a film of F-43m ZnSe (110) on I-42d ZnSnAs2 (110) was studied in hybrid DFT (HSE06) (remark: not checked against measurements), where its valence offset (film less substrate) equals -1.01 eV and its conduction offset (film less substrate) equals 0.68 eV.